{"compound": "K6TlF12", "space_group": "R-3, #148", "method": "r2SCAN meta-GGA", "electron effective mass m_n* (density of states) [m₀]": 6.5, "N_c at 300 K [per cm³]": 4.1e+20, "ΔE to next CB (same spin) [eV]": 0.00, "separation between the spin-up and spin-down conduction band minima [eV]": 3.31, "effective mass of holes [m₀]": 16, "density of states effective mass of holes [m₀]": 18}
{"compound": "BaCo2O4", "space_group": "Pmmn, #59", "method": "r2SCAN+U", "electron effective mass m_n* (density of states) [m₀]": 1.1, "N_c at 300 K [per cm³]": 2.8e+19, "E_CB2 − E_CB1 [eV]": 0.12, "effective mass of holes [m₀]": 3.3, "density of states effective mass of holes [m₀]": 9.5, "effective density of states in the valence band at 300 K [per cm³]": 7.3e+20}
{"compound": "C8H12O5", "space_group": "P-1, #2", "method": "r2SCAN+rVV10", "electron effective mass m_n* (density of states) [m₀]": 9.1, "N_c at 300 K [per cm³]": 6.8e+20, "E_CB2 − E_CB1 [eV]": 0.11, "effective mass of holes [m₀]": 11, "density of states effective mass of holes [m₀]": 11, "effective density of states in the valence band at 300 K [per cm³]": 9.4e+20}
{"compound": "phenanthrene (C14H10)", "method": "r2SCAN+rVV10", "electron effective mass m_n* (density of states) [m₀]": 5.7, "N_c at 300 K [per cm³]": 3.4e+20, "E_CB2 − E_CB1 [eV]": 0.02, "effective mass of holes [m₀]": 2.6, "density of states effective mass of holes [m₀]": 2.4, "effective density of states in the valence band at 300 K [per cm³]": 9.2e+19}
{"compound": "NaGeNbO5", "space_group": "P21/c, #14", "method": "r2SCAN meta-GGA", "electron effective mass m_n* (density of states) [m₀]": 1.4, "N_c at 300 K [per cm³]": 4.4e+19, "E_CB2 − E_CB1 [eV]": 0.27, "effective mass of holes [m₀]": 4.3, "density of states effective mass of holes [m₀]": 4.3, "effective density of states in the valence band at 300 K [per cm³]": 2.2e+20}
{"compound": "Tl2Ti(BO3)2", "space_group": "R-3m, #166", "method": "r2SCAN+rVV10", "electron effective mass m_n* (density of states) [m₀]": 2.6, "N_c at 300 K [per cm³]": 1e+20, "E_CB2 − E_CB1 [eV]": 0.30, "effective mass of holes [m₀]": 2.2, "density of states effective mass of holes [m₀]": 4.1, "effective density of states in the valence band at 300 K [per cm³]": 2e+20}
{"compound": "Nd2B8O15", "space_group": "P2/c, #13", "method": "r2SCAN meta-GGA", "electron effective mass m_n* (density of states) [m₀]": 2.7, "N_c at 300 K [per cm³]": 1.1e+20, "E_CB2 − E_CB1 [eV]": 0.03, "effective mass of holes [m₀]": 4.4, "density of states effective mass of holes [m₀]": 7.0, "effective density of states in the valence band at 300 K [per cm³]": 4.6e+20}
{"compound": "PmSc(BO3)2", "space_group": "R-3, #148", "method": "r2SCAN meta-GGA", "electron effective mass m_n* (density of states) [m₀]": 3.3, "N_c at 300 K [per cm³]": 1.5e+20, "E_CB2 − E_CB1 [eV]": 0.35, "effective mass of holes [m₀]": 1.9, "density of states effective mass of holes [m₀]": 4.2, "effective density of states in the valence band at 300 K [per cm³]": 2.2e+20}
{"compound": "KAtO3", "space_group": "R3m, #160", "method": "r2SCAN meta-GGA", "electron effective mass m_n* (density of states) [m₀]": 0.60, "N_c at 300 K [per cm³]": 1.2e+19, "E_CB2 − E_CB1 [eV]": 0.00, "effective mass of holes [m₀]": 0.33, "density of states effective mass of holes [m₀]": 0.32, "effective density of states in the valence band at 300 K [per cm³]": 4.5e+18}
{"compound": "CsHB2P2O9", "space_group": "P21/c, #14", "method": "r2SCAN meta-GGA", "electron effective mass m_n* (density of states) [m₀]": 0.53, "N_c at 300 K [per cm³]": 9.7e+18, "E_CB2 − E_CB1 [eV]": 0.80, "effective mass of holes [m₀]": 30, "density of states effective mass of holes [m₀]": 23, "effective density of states in the valence band at 300 K [per cm³]": 2.7e+21}
{"compound": "Ca2CdAs2", "space_group": "Cmc21, #36", "method": "r2SCAN+rVV10", "electron effective mass m_n* (density of states) [m₀]": 0.18, "N_c at 300 K [per cm³]": 2e+18, "E_CB2 − E_CB1 [eV]": 0.28, "effective mass of holes [m₀]": 0.51, "density of states effective mass of holes [m₀]": 0.58, "effective density of states in the valence band at 300 K [per cm³]": 1.1e+19}
{"compound": "Cs2SiTeSeS", "space_group": "C2/m", "method": "r2SCAN+rVV10", "electron effective mass m_n* (density of states) [m₀]": 1.6, "N_c at 300 K [per cm³]": 4.9e+19, "E_CB2 − E_CB1 [eV]": 0.25, "effective mass of holes [m₀]": 1.1, "density of states effective mass of holes [m₀]": 1.3, "effective density of states in the valence band at 300 K [per cm³]": 3.6e+19}
{"compound": "Rb2Cd3Cl8", "space_group": "C2/m", "method": "r2SCAN+rVV10", "electron effective mass m_n* (density of states) [m₀]": 0.47, "N_c at 300 K [per cm³]": 8e+18, "E_CB2 − E_CB1 [eV]": 1.25, "effective mass of holes [m₀]": 14, "density of states effective mass of holes [m₀]": 11, "effective density of states in the valence band at 300 K [per cm³]": 9.2e+20}
{"compound": "LiCeZnAs2", "space_group": "P3m1, #156", "method": "r2SCAN meta-GGA", "electron effective mass m_n* (density of states) [m₀]": 1.6, "N_c at 300 K [per cm³]": 5.2e+19, "ΔE to next CB (same spin) [eV]": 0.00, "density of states effective mass of holes [m₀]": 22, "effective density of states in the valence band at 300 K [per cm³]": 2.7e+21, "energy separation to the next valence band of the same spin [eV]": 0.00}
{"compound": "CsAmPS4", "space_group": "P21/m, #11", "method": "r2SCAN+rVV10", "electron effective mass m_n* (density of states) [m₀]": 0.49, "N_c at 300 K [per cm³]": 8.7e+18, "ΔE to next CB (same spin) [eV]": 0.37, "separation between the spin-up and spin-down conduction band minima [eV]": 0.03, "effective mass of holes [m₀]": 5.3, "density of states effective mass of holes [m₀]": 5.8}
{"compound": "Ca3SbAs", "space_group": "Pmmn, #59", "method": "r2SCAN+rVV10", "electron effective mass m_n* (density of states) [m₀]": 0.54, "N_c at 300 K [per cm³]": 1e+19, "E_CB2 − E_CB1 [eV]": 0.67, "effective mass of holes [m₀]": 0.53, "density of states effective mass of holes [m₀]": 0.80, "effective density of states in the valence band at 300 K [per cm³]": 1.8e+19}
{"compound": "Cs2LiGaF6", "space_group": "P-3m1, #164", "method": "r2SCAN meta-GGA", "electron effective mass m_n* (density of states) [m₀]": 0.52, "N_c at 300 K [per cm³]": 9.3e+18, "E_CB2 − E_CB1 [eV]": 1.82, "effective mass of holes [m₀]": 19, "density of states effective mass of holes [m₀]": 20, "effective density of states in the valence band at 300 K [per cm³]": 2.2e+21}
{"compound": "RbNaZrO3", "space_group": "C2/c, #15", "method": "r2SCAN meta-GGA", "electron effective mass m_n* (density of states) [m₀]": 0.53, "N_c at 300 K [per cm³]": 9.7e+18, "E_CB2 − E_CB1 [eV]": 0.67, "effective mass of holes [m₀]": 3.4, "density of states effective mass of holes [m₀]": 9.2, "effective density of states in the valence band at 300 K [per cm³]": 7e+20}
{"compound": "C16H18N4O2", "space_group": "P-1, #2", "method": "r2SCAN+rVV10", "electron effective mass m_n* (density of states) [m₀]": 4.9, "N_c at 300 K [per cm³]": 2.7e+20, "E_CB2 − E_CB1 [eV]": 0.24, "effective mass of holes [m₀]": 10, "density of states effective mass of holes [m₀]": 10, "effective density of states in the valence band at 300 K [per cm³]": 8.3e+20}
{"compound": "MgSeF6", "space_group": "P21/c, #14", "method": "r2SCAN meta-GGA", "electron effective mass m_n* (density of states) [m₀]": 3.2, "N_c at 300 K [per cm³]": 1.4e+20, "E_CB2 − E_CB1 [eV]": 0.00, "effective mass of holes [m₀]": 11, "density of states effective mass of holes [m₀]": 23, "effective density of states in the valence band at 300 K [per cm³]": 2.8e+21}
{"compound": "CsRbFe2Se4", "space_group": "C2, #5", "method": "r2SCAN+rVV10", "electron effective mass m_n* (density of states) [m₀]": 4.6, "N_c at 300 K [per cm³]": 2.5e+20, "ΔE to next CB (same spin) [eV]": 0.02, "separation between the spin-up and spin-down conduction band minima [eV]": 0.00, "effective mass of holes [m₀]": 1.1, "density of states effective mass of holes [m₀]": 1.2}
{"compound": "CsSBr2", "space_group": "C2, #5", "method": "r2SCAN+rVV10", "electron effective mass m_n* (density of states) [m₀]": 5.5, "N_c at 300 K [per cm³]": 3.3e+20, "E_CB2 − E_CB1 [eV]": 0.34, "effective mass of holes [m₀]": 2.6, "density of states effective mass of holes [m₀]": 3.0, "effective density of states in the valence band at 300 K [per cm³]": 1.3e+20}
{"compound": "Ba2Ga2SiO7", "space_group": "P21, #4", "method": "r2SCAN meta-GGA", "electron effective mass m_n* (density of states) [m₀]": 0.42, "N_c at 300 K [per cm³]": 6.8e+18, "E_CB2 − E_CB1 [eV]": 1.81, "effective mass of holes [m₀]": 8.4, "density of states effective mass of holes [m₀]": 13, "effective density of states in the valence band at 300 K [per cm³]": 1.1e+21}
{"compound": "FeAsP", "space_group": "Pmn21, #31", "method": "r2SCAN meta-GGA", "electron effective mass m_n* (density of states) [m₀]": 2.2, "N_c at 300 K [per cm³]": 8.3e+19, "E_CB2 − E_CB1 [eV]": 0.32, "effective mass of holes [m₀]": 1.5, "density of states effective mass of holes [m₀]": 2.4, "effective density of states in the valence band at 300 K [per cm³]": 9.5e+19}